At the PET-OMAD-S (machine-learned potential) level, BaIn$_2$P$_2$ (R$\bar{3}$m) shows a unit-cell volume (hexagonal axes) of 410.7 Å³ and a number of atoms in the cell of 15.
According to HISS, Ga3AlN3Sb (R3m) has a volume of the unit cell (hexagonal axes) of 356.1 Å³ and a number of atoms in the cell of 24.
According to PET-OMAD-S (machine-learned potential), Al5N4P (Imm2) has a cell volume of 238.9 Å³ and a number of formula units Z of 2.
At the GFN1-xTB (tight binding) level, TaW$_7$ (P2/m) shows a unit cell volume (Z = 1) of 133.9 Å³.
At the r²SCAN+rVV10 level, ZrAs$_2$O$_5$ (Pbcn) shows a unit cell volume of 456.0 Å³ and a number of atoms in the cell of 32.
According to HSE06 hybrid DFT, Sn6S3TeSe2 (Cm) has a volume of the conventional unit cell (Z = 2) of 672.6 Å³.
According to r2SCAN meta-GGA, CaGa$_2$O(BO$_3$)$_2$ (R32) has a unit cell volume (hexagonal axes) of 494.6 Å³ and a number of formula units Z of 3.
At the r²SCAN-L level, alpha-phosphorus sesquisulfide (Pnma) shows a volume of the unit cell of 1477 Å³ and a number of formula units Z of 8.
At the r2SCAN meta-GGA level, Ag2BiO3 (Pnna) shows a conventional cell volume of 366.2 Å³, a number of formula units Z of 4 and a volume per atom of 15.26 Å³.
According to r2SCAN meta-GGA, epsilon-zirconium dihydride (I4/mmm) has a volume of the conventional unit cell of 54.93 Å³, a number of atoms in the cell of 6 and a volume per atom of 9.156 Å³.
At the r2SCAN meta-GGA level, UNpO$_6$ (Fm$\bar{3}$m) shows a unit cell volume (Z = 4) of 559.7 Å³.
At the MS-PBEl level, PdAg$_7$ (Fm$\bar{3}$m) shows a cell volume of 537.0 Å³ and a number of formula units Z of 4.